crystal, space group, system, theory, electronic heat capacity coefficient γ [mJ/(mol K²)]
Ti2Mo, I4/mmm, "(001) surface, 4.7 Å film", PBEsol+DMFT, 12.756